Simulation summary

Formula, Symmetry, Case, Functional, Remark, Result
SrAg2Si2 (strontium silver silicide), "I4/mmm, no. 139", -, DFT-r2SCAN, -, median phonon energy weighted by contribution to the resistivity at 77 K 11 meV
Ba6As3O2, "I4/mmm, no. 139", -, r2SCAN+rVV10, -, average volume of barium atoms by Bader partitioning 28.6 Å3; average volume of arsenic atoms by Bader partitioning 48.2 Å3; average volume of oxygen atoms by Bader partitioning 17.6 Å3
La2Ru2Si2C, "C2/m, no. 12", -, DFT-r2SCAN, -, ⟨ε_2^inter⟩ (800–2500 nm) 25
Fe2Al4O9 (iron aluminum oxide), "P-3c1, no. 165", -, DFT-HSE06, -, net magnetization 0.00 μB per atom
CuMgP2O7, "P-1, no. 2", -, DFT-r2SCAN, -, effective mass of electrons (7° from the normal to the a–c plane) 13 m0
Au2ZnIn2 intermetallic, "Pmmn, no. 59", -, DFT-r2SCAN, -, ρλ along the worst axis 17.0 ×10⁻¹⁶ Ω m²
Ra4CaCu2O6(CO3), "Amm2, no. 38", -, r2SCAN shifted to the HSE06 gap, -, calculated onset energy in excess of the band gap E_g 0.38 eV; direct absorption edge (α = 10 μm⁻¹) 3.73 eV; α at 589 nm (direct transitions only) 0.00 per μm; maximum theoretical PV efficiency for a 0.5-micrometer-thick absorber (direct absorption only) 9.3 %
BaSrNF, "R3m, no. 160", mobile holes (h⁺), r2SCAN with spin–orbit coupling, "The holes are so heavy that they may hop rather than move in bands, which the calculation assumes", maximum S²σ/τ at 300 K 17 ×10¹⁰ W/(m K² s); maximum S²σ/τ at 600 K 17 ×10¹⁰ W/(m K² s); maximum S²σ/τ at 900 K 16 ×10¹⁰ W/(m K² s)